First-principles data

Al5Mo3 in Cmmm
functional: r²SCAN
electron-phonon resistivity at 300 K: 44 μΩ cm

BiOF in Pnma
functional: r²SCAN
second-order elastic constant C11: 82.9 GPa
second-order elastic constant C12: 22.4 GPa
second-order elastic constant C13: 20.8 GPa
second-order elastic constant C22: 143 GPa
second-order elastic constant C23: 36.1 GPa
second-order elastic constant C33: 109 GPa

AuCo4 in I4/m, ferromagnetic (001) planes stacked antiferromagnetically
functional: HSE
calculated VBM–CBM gap: 0.0 eV

Na2KP in Pmmn, (001)-plane biaxial strain: +1.5%
functional: r²SCAN
cell volume per atom: 28 A^3/atom